DFT (r2SCAN) gives F8La2Sr in #8 a largest component of the Pockels tensor of 1.08 pm/V, a largest EO figure of merit n³r of 4.23 pm/V and a largest electro-optic n³r normalised to the permittivity along the field of 0.44 pm/V.